AcMgPb (space group I4/mmm), gap: HSE06, wavelength: 365, period: 100, width: 30, height: 150
functional: PBEsol, with independent particles
thin-film refractive index (n) at λ = 365 nm: 2.17
film k at 365 nm: 3.31

MnAlSi (space group P4/nmm), gap: own, wavelength: 365, period: 100, width: 30, height: 150
functional: r2SCAN+rVV10, with independent particles
thin-film refractive index (n) at λ = 365 nm: 4.34
film k at 365 nm: 2.65